Simulation summary

According to r²SCAN+U, Ca2Co3O8 (P63mc) has a m* of holes parallel to the (001) plane of 3.4 m₀ and a c-axis hole effective mass of 23 m₀.